Computed values

At the r²SCAN level, GaAu$_2$AgSc$_4$ (space group R$\bar{3}$m) shows an energy above hull of 20 meV/atom, a cohesive energy of 4.25 eV/atom, a states at Fermi level of 0.61 per eV per atom, an unenhanced Sommerfeld coefficient of 11.52 mJ/(mol K²), a density of 8.05 g/cm³ and a formation energy with spin-orbit coupling of -0.687 eV/atom.

According to r²SCAN, Ga$_2$ZnPdY (space group I$\bar{4}$m2) has an energy above hull of 36 meV/atom, a cohesive energy of 3.75 eV/atom, a states at Fermi level of 0.51 per eV per atom, an unenhanced Sommerfeld coefficient of 6.00 mJ/(mol K²) and a density of 7.35 g/cm³.

According to r²SCAN, Al$_{10}$Mn$_2$La (space group Cmcm) has an energy above hull of 0.0 meV/atom, a cohesive energy of 3.86 eV/atom, a states at Fermi level of 0.37 per eV per atom, an unenhanced Sommerfeld coefficient of 11.4 mJ/(mol K²) and a density of 3.97 g/cm³.

According to r²SCAN, Sn$_4$Au$_2$Sr$_3$ (space group C2/m) has an energy above hull of 45 meV/atom, a cohesive energy of 3.51 eV/atom, a states at Fermi level of 0.40 per eV per atom, an unenhanced Sommerfeld coefficient of 8.37 mJ/(mol K²), a density of 7.25 g/cm³ and a formation energy with spin-orbit coupling of -0.706 eV/atom.

According to r²SCAN, FePd14Zn (space group Amm2) has an energy above hull of 42 meV/atom, a cohesive energy of 4.08 eV/atom, a states at Fermi level of 0.96 per eV per atom, an unenhanced Sommerfeld coefficient of 36.2 mJ/(mol K²) and a density of 11.35 g/cm³.

According to r²SCAN, Cu$_2$Li$_{14}$S$_9$ (space group P$\bar{3}$) has an energy above hull of 59 meV/atom, a cohesive energy of 3.52 eV/atom, a states at Fermi level of 0.33 per eV per atom, an unenhanced Sommerfeld coefficient of 19.5 mJ/(mol K²) and a density of 2.08 g/cm³.

At the r²SCAN level, YAl11 (space group I41/amd) shows an energy above hull of 97 meV/atom, a cohesive energy of 3.69 eV/atom, a states at Fermi level of 0.41 per eV per atom, an unenhanced Sommerfeld coefficient of 11.8 mJ/(mol K²) and a density of 3.02 g/cm³.

At the r²SCAN level, MnMg$_2$SrN$_4$ (space group Pmn2$_1$) shows an energy above hull of 137 meV/atom, a cohesive energy of 4.17 eV/atom, a states at Fermi level of 0.09 per eV per atom, an unenhanced Sommerfeld coefficient of 1.68 mJ/(mol K²) and a density of 3.79 g/cm³.

At the r²SCAN level, Ti3Pd3Pt2 (space group Pmmm) shows an energy above hull of 62 meV/atom, a cohesive energy of 5.48 eV/atom, a states at Fermi level of 0.53 per eV per atom, an unenhanced Sommerfeld coefficient of 9.92 mJ/(mol K²), a density of 11.68 g/cm³ and a formation energy with spin-orbit coupling of -0.763 eV/atom.

According to r²SCAN, Zn$_3$FeZr$_4$ (space group P4/mmm) has an energy above hull of 25 meV/atom, a cohesive energy of 4.23 eV/atom, a states at Fermi level of 0.49 per eV per atom, an unenhanced Sommerfeld coefficient of 9.20 mJ/(mol K²) and a density of 7.14 g/cm³.

At the r²SCAN level, Zr2V3Fe (space group R-3m) shows an energy above hull of 3 meV/atom, a cohesive energy of 5.06 eV/atom, a states at Fermi level of 0.80 per eV per atom, an unenhanced Sommerfeld coefficient of 11.34 mJ/(mol K²) and a density of 6.71 g/cm³.

According to r²SCAN, IrCo$_4$Fe$_3$ (space group P4/mmm) has an energy above hull of 26 meV/atom, a cohesive energy of 5.14 eV/atom, a states at Fermi level of 0.66 per eV per atom, an unenhanced Sommerfeld coefficient of 12.48 mJ/(mol K²), a density of 10.44 g/cm³ and a formation energy with spin-orbit coupling of -0.143 eV/atom.

At the r²SCAN level, Au$_3$Ag$_2$ (space group P$\bar{1}$) shows an energy above hull of 10 meV/atom, a cohesive energy of 3.26 eV/atom, a states at Fermi level of 0.25 per eV per atom, an unenhanced Sommerfeld coefficient of 2.95 mJ/(mol K²), a density of 15.38 g/cm³ and a formation energy with spin-orbit coupling of -0.059 eV/atom.

At the r²SCAN+rVV10 level, Sn3SbTe2 (space group I4mm) shows an energy above hull of 23 meV/atom, a cohesive energy of 3.20 eV/atom, a states at Fermi level of 0.33 per eV per atom, an unenhanced Sommerfeld coefficient of 4.68 mJ/(mol K²), a density of 6.63 g/cm³ and a formation energy with spin-orbit coupling of -0.163 eV/atom.

At the r²SCAN level, AgIr$_3$Y$_4$ (space group R$\bar{3}$m) shows an energy above hull of 0.0 meV/atom, a cohesive energy of 5.86 eV/atom, a states at Fermi level of 0.47 per eV per atom, an unenhanced Sommerfeld coefficient of 8.88 mJ/(mol K²), a density of 10.44 g/cm³ and a formation energy with spin-orbit coupling of -0.747 eV/atom.

At the r²SCAN level, LaMgSi (space group P4/nmm) shows an energy above hull of 26 meV/atom, a cohesive energy of 4.01 eV/atom, a states at Fermi level of 0.28 per eV per atom, an unenhanced Sommerfeld coefficient of 1.98 mJ/(mol K²) and a density of 4.34 g/cm³.

At the r²SCAN level, Sr2RuPdN (space group P4/mmm) shows an energy above hull of 118 meV/atom, a cohesive energy of 4.21 eV/atom, a states at Fermi level of 0.58 per eV per atom, an unenhanced Sommerfeld coefficient of 6.80 mJ/(mol K²) and a density of 6.14 g/cm³.

According to r²SCAN, Mn$_2$Ce$_3$P$_2$N$_3$ (space group I4/mmm) has an energy above hull of 53 meV/atom, a cohesive energy of 5.28 eV/atom, a states at Fermi level of 0.42 per eV per atom, an unenhanced Sommerfeld coefficient of 9.9 mJ/(mol K²) and a density of 7.05 g/cm³.

At the r²SCAN level, Co2AuZn3 (space group Cmmm) shows an energy above hull of 77 meV/atom, a cohesive energy of 2.93 eV/atom, a states at Fermi level of 0.23 per eV per atom, an unenhanced Sommerfeld coefficient of 3.30 mJ/(mol K²), a density of 10.57 g/cm³ and a formation energy with spin-orbit coupling of -0.051 eV/atom.

According to r²SCAN, Zn$_6$AuCu (space group P$\bar{1}$) has an energy above hull of 56 meV/atom, a cohesive energy of 2.10 eV/atom, a states at Fermi level of 0.23 per eV per atom, an unenhanced Sommerfeld coefficient of 4.24 mJ/(mol K²), a density of 9.40 g/cm³ and a formation energy with spin-orbit coupling of -0.083 eV/atom.

At the r²SCAN level, Sr4Cu3Zn (space group Pmm2) shows an energy above hull of 34 meV/atom, a cohesive energy of 2.62 eV/atom, a states at Fermi level of 0.60 per eV per atom, an unenhanced Sommerfeld coefficient of 11.28 mJ/(mol K²) and a density of 4.33 g/cm³.

At the r²SCAN level, RhPt6Sn (space group P4/mmm) shows an energy above hull of 51 meV/atom, a cohesive energy of 5.51 eV/atom, a states at Fermi level of 0.97 per eV per atom, an unenhanced Sommerfeld coefficient of 18.32 mJ/(mol K²), a density of 18.44 g/cm³ and a formation energy with spin-orbit coupling of -0.140 eV/atom.

At the r²SCAN+rVV10 level, RhPtTe$_6$ (space group R$\bar{3}$) shows an energy above hull of 87 meV/atom, a cohesive energy of 3.64 eV/atom, a states at Fermi level of 0.42 per eV per atom, an unenhanced Sommerfeld coefficient of 7.84 mJ/(mol K²), a density of 8.78 g/cm³ and a formation energy with spin-orbit coupling of -0.259 eV/atom.

According to r²SCAN, Ir$_3$YP$_2$ (space group C2/m) has an energy above hull of 20 meV/atom, a cohesive energy of 6.35 eV/atom, a states at Fermi level of 0.20 per eV per atom, an unenhanced Sommerfeld coefficient of 2.76 mJ/(mol K²), a density of 12.84 g/cm³ and a formation energy with spin-orbit coupling of -0.942 eV/atom.

According to r²SCAN, Ga$_2$CoHf$_6$ (space group P$\bar{6}$2m) has an energy above hull of 11 meV/atom, a cohesive energy of 5.79 eV/atom, an unenhanced Sommerfeld coefficient of 22.68 mJ/(mol K²), a density of 12.28 g/cm³ and a formation energy with spin-orbit coupling of -0.396 eV/atom.

At the r²SCAN level, AlZn$_2$Mg (space group P4/mmm) shows an energy above hull of 112 meV/atom, a cohesive energy of 2.07 eV/atom, a states at Fermi level of 0.29 per eV per atom, an unenhanced Sommerfeld coefficient of 2.72 mJ/(mol K²) and a density of 4.65 g/cm³.

At the r²SCAN level, perovskite calcium ferrate(IV) (CaFeO3) (space group Pnma) shows an energy above hull of 0.0 meV/atom, a cohesive energy of 5.33 eV/atom, a states at Fermi level of 0.18 per eV per atom, an unenhanced Sommerfeld coefficient of 2.15 mJ/(mol K²) and a density of 4.54 g/cm³.

According to r²SCAN, Zn$_2$Co$_2$B (space group P4/mbm) has an energy above hull of 105 meV/atom, a cohesive energy of 3.77 eV/atom, a states at Fermi level of 0.11 per eV per atom, an unenhanced Sommerfeld coefficient of 1.25 mJ/(mol K²) and a density of 7.82 g/cm³.

According to r²SCAN, Au$_2$Pd$_5$Ca (space group I4/mmm) has an energy above hull of 0.0 meV/atom, a cohesive energy of 4.04 eV/atom, a states at Fermi level of 0.53 per eV per atom, an unenhanced Sommerfeld coefficient of 10.00 mJ/(mol K²), a density of 12.19 g/cm³ and a formation energy with spin-orbit coupling of -0.367 eV/atom.

According to r²SCAN, KBiNH$_3$ (space group Cm) has an energy above hull of 12 meV/atom, a cohesive energy of 2.87 eV/atom, a states at Fermi level of 0.13 per eV per atom, an unenhanced Sommerfeld coefficient of 1.86 mJ/(mol K²), a density of 3.99 g/cm³ and a formation energy with spin-orbit coupling of -0.385 eV/atom.

According to r²SCAN, FeNpC$_2$ (space group Amm2) has an energy above hull of 38 meV/atom, a cohesive energy of 6.22 eV/atom, a states at Fermi level of 0.61 per eV per atom, an unenhanced Sommerfeld coefficient of 5.76 mJ/(mol K²), a density of 10.45 g/cm³ and a formation energy with spin-orbit coupling of -0.138 eV/atom.

At the r²SCAN level, W$_3$Ta$_4$ (space group R$\bar{3}$m) shows an energy above hull of 35 meV/atom, a cohesive energy of 8.02 eV/atom, a states at Fermi level of 0.83 per eV per atom, an unenhanced Sommerfeld coefficient of 13.65 mJ/(mol K²), a density of 17.88 g/cm³ and a formation energy with spin-orbit coupling of -0.055 eV/atom.